Task: estimate the PBEsol+DMFT result for Nb2MnFeIr2Al2 (space group P-4m2) (-0.75% biaxial strain in the (001) plane).
Answer: Sommerfeld coefficient γ 29.000 mJ/(mol K²)

Q: What does DFT (r2SCAN) give for AgZrSc2 (space group P4/mmm)?
A: The hull distance is 29 meV per atom, the E_coh is 4.27 eV per atom, the DOS at EF is 1.00 per eV per atom, the bare Sommerfeld coefficient is 9.48 mJ/(mol K²) and the mass per unit volume is 5.49 g/cc.

Q: What does DFT (r2SCAN) give for Ga4Zn3PtLa2 (space group P-4m2)?
A: The hull distance is 44 meV per atom, the E_coh is 3.61 eV per atom, the DOS at EF is 0.38 per eV per atom, the bare Sommerfeld coefficient is 9.0 mJ/(mol K²), the mass per unit volume is 8.07 g/cc and the formation enthalpy with spin-orbit coupling is -0.673 eV per atom.

Task: estimate the PBEsol+DMFT result for Mo2P (space group I4/mcm).
Answer: Sommerfeld coefficient γ 5.976 mJ/(mol K²)